Calculated properties

DFT-PBEsol gives CoFeGaV [P4/nmm] a volume per atom of 11.4 A^3/atom.